In experiments on PbTiO3 (P4mm), the linear thermal expansion coefficient is -4.5 10⁻⁶/K (298 to 623 K) and the linear thermal expansion coefficient is -54.2 10⁻⁶/K (tetragonal perovskite, along c). Within r2SCAN, tetragonal lead titanium oxide is found to have an a-axis CTE at 300 K of 8.9 10⁻⁶/K, a b-axis CTE at 300 K of 8.9 10⁻⁶/K and a lattice thermal expansion coefficient (1/c)(dc/dT) at 300 K of 1.4 10⁻⁶/K.

chalcopyrite CdGeAs2 (space group I-42d) was studied in r²SCAN+rVV10, where its a-axis CTE at 300 K equals 8.6 10⁻⁶/K, its b-axis CTE at 300 K equals 8.6 10⁻⁶/K and its lattice thermal expansion coefficient (1/c)(dc/dT) at 300 K equals 1.1 10⁻⁶/K.